At the r2SCAN meta-GGA level, monoclinic MgTa [P21/m, no. 11] shows a net moment of 0.00 μB per formula unit.
According to r2SCAN meta-GGA, orthorhombic ErMnSi [Pnma, no. 62] (remark: 4f moments left out) has a net moment of 0.00 μB per formula unit.
According to PBEsol+SOC, cubic Fe2O3 (ferric oxide) [Ia-3, no. 206] (remark: doubtful; other calculations of this phase find no net moment) has a net moment of 4.18 μB per formula unit.
At the r2SCAN+rVV10 level, Co2MnFe [P4/mmm] shows a net moment of 9.05 μB per formula unit.